{"formula": "AlN", "case": "complex of C replacing N and Li replacing Al", "xc": "r²SCAN", "remark": "C_N–Li_Al(+2) has rearranged away from the named sites; C_N–Li_Al can rearrange into a lower defect", "transition level above valence band (+2/-1) [eV]": 1.05}
{"formula": "InTaO4", "sg": "Pnc2", "xc": "r²SCAN", "powder d [pm/V]": 2.20, "largest d with pump and harmonic polarised alike [pm/V]": 2.80, "Miller ratio [pm/V]": 0.049}